crystal & symmetry & theory & result \\
\hline
Bi$_3$In$_3$Se$_8$ (bismuth indium selenide) & R-3m & r²SCAN+rVV10 & cell volume (hexagonal axes, Z = 3) 1257 Å³ \\
spinel CdIn$_2$O$_4$ & - & MACE-MPA-0+D3(BJ) (machine-learned potential) & cell volume 794.0 Å³; number of formula units Z 8 \\
CaCrSiO4 & C2/c & r²SCAN & cell volume (Z = 4) 346.1 Å³ \\
Be$_3$HgS$_4$ (beryllium mercury sulfide) & P-43m & r²SCAN & cell volume 136.5 Å³; number of formula units Z 1 \\
CrMoN$_2$ (chromium molybdenum nitride) & Pmm2 & PET-OMat-S (machine-learned potential) & cell volume (Z = 1) 36.68 Å³ \\
V-Mo-Pd compound VMoPd$_6$ & P6$_3$/mmc & r²SCAN & cell volume 237.6 Å³; number of atoms in the cell 16 \\
Y2PdGe & Amm2 & r²SCAN & cell volume 182.9 Å³; number of atoms in the cell 8 \\
Li-Nb-Os-Sn compound LiNbOsSn & F-43m & MACE-MPA-0+D3(BJ) (machine-learned potential) & cell volume 245.7 Å³; number of atoms in the cell 16 \\
CaInAlTe4 & I-4 & HSEsol & cell volume 491.4 Å³; number of formula units Z 2; volume per atom 35.10 Å³ \\
LaOI & P4/nmm & r²SCAN+D4 & cell volume 160.5 Å³; number of formula units Z 2; volume per atom 26.75 Å³ \\
LiInS$_2$ (lithium indium sulfide) & P-4m2 & r²SCAN & cell volume (4 atoms) 90.68 Å³; volume per atom 22.67 Å³ \\
ScSbO4 & Cmmm & r²SCAN & cell volume (Z = 2) 142.3 Å³; volume per atom 11.86 Å³ \\
Ta2Cl & C2/m & PBEsol & cell volume (Z = 2) 103.3 Å³; volume per atom 17.22 Å³ \\
Zr2CuN & P63/mmc & r²SCAN & cell volume (Z = 2) 124.0 Å³ \\
Hf-Au-Ni compound Hf$_2$AuNi & Amm2 & LDA & cell volume 137.4 Å³; number of formula units Z 2 \\
TmScTeS$_2$ & C2/m & r²SCAN & cell volume 538.6 Å³; number of atoms in the cell 20 \\
KLaSn$_2$O$_6$ (potassium lanthanum tin oxide) & P4/mmm & PET-OMat-S (machine-learned potential) & cell volume 138.9 Å³; number of atoms in the cell 10 \\
YAgSe2 & I41md & HSEsol & cell volume (Z = 4) 382.9 Å³; volume per atom 23.93 Å³ \\
TiS$_3$ (titanium sulfide) & P2$_1$/m & PBE+D3 & cell volume 142.5 Å³; number of formula units Z 2 \\
NiCu$_2$Sn$_2$Sb$_2$ (nickel copper tin antimonide) & Cm & PBEsol & cell volume (Z = 2) 273.9 Å³ \\
Nb3Bi & Pm-3n & r²SCAN+SOC & cell volume (Z = 2) 153.3 Å³ \\
Na2Li2MgP2 & R-3m & r²SCAN+rVV10 & cell volume (hexagonal axes) 370.0 Å³; number of formula units Z 3 \\
Ca$_3$SnPb$_2$Te$_6$ (calcium tin lead telluride) & C2/m & r²SCAN & cell volume (Z = 2) 801.6 Å³ \\
Zn2SiO4 & R-3 & PBEsol & cell volume (hexagonal axes, 126 atoms) 1566 Å³ \\
SeO2 & Ama2 & r²SCAN+rVV10 & cell volume (Z = 4) 166.9 Å³ \\
RbMgCrF$_6$ (rubidium magnesium chromium fluoride) & P312 & PBEsol & cell volume (9 atoms) 143.8 Å³; volume per atom 15.97 Å³ \\
AgSn$_4$Te$_5$ (silver tin telluride) & I4/mmm & r²SCAN+rVV10 & cell volume (Z = 2) 598.4 Å³ \\
chalcopyrite AgInSe2 & I-42d & PBEsol & cell volume 435.7 Å³; number of atoms in the cell 16 \\
Cu-Co compound Cu$_3$Co & Pmmm & r²SCAN-L & cell volume 46.38 Å³; number of formula units Z 1 \\
rutile IrO$_2$ & - & r²SCAN & cell volume 63.67 Å³; number of atoms in the cell 6; volume per atom 10.61 Å³ \\
Th-Bi compound Th$_5$Bi$_3$ & P6$_3$/mcm & r²SCAN & cell volume (Z = 2) 515.7 Å³; volume per atom 32.23 Å³ \\
Ti-Tl compound Ti$_2$Tl & I4/mmm & MACE-MPA-0 (machine-learned potential) & cell volume 113.7 Å³; number of formula units Z 2 \\